{"compound": "ordered Ta₀.₅Nb₀.₅P", "space_group": "P6̄m2", "method": "vdW-DF-C09", "E_form [eV per atom]": -1.03}
{"compound": "B2 ScAg", "space_group": "Pm-3m", "system": "+3% uniaxial strain along [001]", "method": "DFT (PBEsol)", "wavenumber of the lowest-lying optical phonon at the Brillouin zone centre (negative if imaginary) [1/cm]": 165.6}
{"compound": "TiNbCu₂", "space_group": "Pmmm", "method": "r2SCAN meta-GGA", "wavenumber of the lowest-lying optical phonon at the Brillouin zone centre (negative if imaginary) [1/cm]": 128.1}
{"compound": "KCuS", "space_group": "P2₁/m", "method": "HSE06 hybrid DFT", "theoretical E_g^dir [eV]": 3.11, "density [g/cm^3]": 2.31}